Computed values

formula	symmetry	theory	result
Rh3Si2	P-3m1	MACE-MPA-0 (machine-learned potential)	unit cell volume 70.54 Å³; number of atoms in the cell 5
orthorhombic Al2B2P3N	#42	GGA-PBEsol	unit cell volume (Z = 4) 428.7 Å³
rhombohedral Fe6CN	#148	r²SCAN	unit cell volume (hexagonal axes) 245.0 Å³; number of formula units Z 3
Ca6CBi2	P4/mmm	r²SCAN	unit-cell volume 259.5 Å³; number of atoms in the cell 9; volume per atom 28.83 Å³
hexagonal MgZr2C	#194	r²SCAN	cell volume (Z = 2) 153.1 Å³; volume per atom 19.13 Å³
monoclinic Y2V2CSi2	#12	r²SCAN	cell volume V 236.8 Å³; number of formula units Z 2; volume per atom 16.91 Å³
tetragonal AgAuZnSiTe4	#82	PET-MAD-S 1.6 (machine-learned potential)	unit-cell volume 474.2 Å³; number of formula units Z 2; volume per atom 29.64 Å³
CuAu-ordered In0.5Ga0.5Sb	-	SCAN	unit-cell volume 126.4 Å³; number of atoms in the cell 4; volume per atom 31.59 Å³
cubic Ba2LaFeO6	#225	GGA-PBE	unit cell volume 605.7 Å³; number of atoms in the cell 40
tetragonal SmPd2Ga2	#139	DFT-LDA	unit-cell volume (10 atoms) 178.1 Å³; volume per atom 17.81 Å³
CuBe2O2F	R-3m	r2SCAN+U	volume of the unit cell (hexagonal axes) 151.6 Å³; number of formula units Z 3; volume per atom 8.420 Å³
rhombohedral AuSbO2	#166	GGA-PBEsol	unit cell volume (hexagonal axes, 12 atoms) 204.2 Å³; volume per atom 17.02 Å³
trigonal MgHf3Mo	#143	r²SCAN	unit cell volume 1573 Å³; number of formula units Z 15
monoclinic HfZr3Sn4S16	#10	PET-MAD-S 1.6+D3(BJ) (machine-learned potential)	unit cell volume 557.5 Å³; number of formula units Z 1
orthorhombic SnSe2	#72	PBE+D3(BJ)	volume of the conventional unit cell (12 atoms) 377.4 Å³
wurtzite CdO	-	HISS+SOC	unit cell volume 63.96 Å³; number of atoms in the cell 4
cubic SrSnCl6	#225	r²SCAN	cell volume 1205 Å³; number of formula units Z 4
tetragonal Y2HfRh2	#127	MACE-MPA-0 (machine-learned potential)	cell volume (Z = 2) 216.9 Å³
rhombohedral Li2HfWO6	#148	TPSSh	unit cell volume (hexagonal axes, 30 atoms) 323.6 Å³; volume per atom 10.79 Å³
monoclinic Sr2SiSe4	#4	r2SCAN+rVV10	cell volume 387.4 Å³; number of atoms in the cell 14
B1 PbS	-	GGA-PBEsol	volume of the conventional unit cell (8 atoms) 204.9 Å³
hcp Co	-	GGA-PBEsol	cell volume (2 atoms) 20.66 Å³
1T-Nb2CS2	-	BEEF-vdW	cell volume V 84.66 Å³; number of atoms in the cell 5
monoclinic CsCuFe2S4	#5	r²SCAN	conventional cell volume (16 atoms) 420.2 Å³
ScAgIn2	Fm-3m	GGA-PBEsol	unit cell volume (Z = 4) 328.0 Å³; volume per atom 20.50 Å³
tetragonal TiSnO4	#109	r²SCAN	conventional cell volume 270.5 Å³; number of atoms in the cell 24
Eu3Fe5O12	Ia-3d	revPBE	unit-cell volume (Z = 8) 2034 Å³
rhombohedral MgAl2HfO6	#146	r²SCAN	volume of the conventional unit cell (hexagonal axes) 289.7 Å³; number of formula units Z 3
orthorhombic K5InSe4	#61	r2SCAN+rVV10	volume of the unit cell 2955 Å³; number of formula units Z 8; volume per atom 36.94 Å³
orthorhombic Cs2Zn3SiAs4	#21	r2SCAN+rVV10	unit cell volume (20 atoms) 503.0 Å³; volume per atom 25.15 Å³
BaCuO2(O2)	P-1	r2SCAN+U	cell volume V 179.8 Å³; number of atoms in the cell 12
monoclinic FeNiI4	#12	rev-vdW-DF2	unit cell volume (12 atoms) 357.6 Å³; volume per atom 29.80 Å³